First-principles data

| crystal | space group | functional | result |
|---|---|---|---|
| Co(C2H8N2)(C2O4) | P-1 | r²SCAN+rVV10 | elastic constant (C24) -12.7 GPa; elastic constant (C25) 4.9 GPa; elastic constant (C26) -26.0 GPa; elastic constant (C34) -8.7 GPa; elastic constant (C35) 21.0 GPa; elastic constant (C36) -7.7 GPa |
| Y3RhPt2InGe2 | Amm2 | r²SCAN | elastic constant (C44) 52.4 GPa; elastic constant (C55) 59.9 GPa; elastic constant (C66) 61.9 GPa |